DFT results

hexagonal CoNb$_3$S$_6$ (P6$_3$22, No. 182); DFT-r2SCAN; total magnetic moment: 0.00 μB per formula unit
tetragonal Co$_2$AlSi (P4/mmm, No. 123); DFT-r2SCAN; total spin moment: 1.24 μB per formula unit
monoclinic Ni$_2$TaPO$_7$ (Cm, No. 8); DFT-HSE06 (remark: not the ground state); net magnetic moment: 4.00 μB per formula unit
cubic Cs$_2$AgNdCl$_6$ (Fm-3m, No. 225); r²SCAN+rVV10 (remark: 4f moments left out); total magnetization per formula unit: 0.00 Bohr magnetons
orthorhombic Ba$_2$Si$_5$N$_8$ (Pmn2$_1$, No. 31); r²SCAN+rVV10; magnetic moment: 0.00 μB/formula unit
cubic LiMgRhSi (F-43m, No. 216); DFT-r2SCAN; total spin moment: 0.00 μB per formula unit
tetragonal SrErMg$_2$ (P4/mmm, No. 123); DFT-r2SCAN (remark: 4f moments left out); net moment: 0.26 μB/formula unit
Sc2SiTe (P63/mmc); DFT-r2SCAN; total spin moment: 0.00 μB/formula unit
triclinic W$_2$Sb$_4$O$_{13}$ (P1, No. 1); r²SCAN+U; magnetic moment per formula unit: 0.00 μB
rhombohedral MnCN$_2$ (R-3m, No. 166); DFT-PBEsol; magnetic moment per formula unit: 0.00 μB
triclinic Gd$_2$B$_4$O$_9$ (P-1, No. 2); DFT-r2SCAN; net moment per formula unit: 0.00 μB
orthorhombic CaScGe$_2$ (Amm2, No. 38); DFT-r2SCAN; net moment: 0.00 μB/formula unit